Computed values

compound, space group, case, functional, result
rhombohedral RbPt2S3 (rubidium platinum sulfide), "R-3m, rhombohedral", "Se on the S site (Se_S), under the most favorable growth conditions for the defect", r2SCAN with HSE06 band edges, formation energy (EF = Eg/2) 0.06 eV
rhombohedral BiInS2 (bismuth indium sulfide), "R-3m, rhombohedral", "(01-12)-oriented surface, S termination above BiIn", r2SCAN+rVV10, mean in-plane tensile surface stress -0.1 N/m
orthorhombic Y2ScTe3 (yttrium scandium telluride), "Immm, orthorhombic", -, r2SCAN+rVV10, mean Bader basin volume V_Bader of Y 17.1 Å^3; mean Bader basin volume V_Bader of Sc 13.1 Å^3; mean Bader basin volume V_Bader of Te 39.7 Å^3
hexagonal intermetallic ScZnSn, "P6_3/mmc, hexagonal", -, r2SCAN meta-GGA, product of resistivity and electron mean free path along the least favourable axis 20.2 ×10⁻¹⁶ Ω m²
trigonal Ba2NiF6 (barium nickel fluoride), "P-3m1, trigonal", -, rMGGAC, magnetization M 0.2 μB per atom
trigonal intermetallic Pd2In3, "P-3m1, trigonal", uniaxial strain ε = +1% along [11-20], TASK, density of states within about 0.2 eV of the Fermi energy 0.264 states/eV per atom
beta-Ga2Se3, Cc, "Ti substituting for Ga (site 2 of 2), 1 in 12", GGA-PBEsol, substitution energy -0.1 eV
Hg2AlBi5, Cm, on the lattice of Hg2InBi5, r2SCAN meta-GGA, density of states within about 0.2 eV of the Fermi energy 0.406 states/eV per atom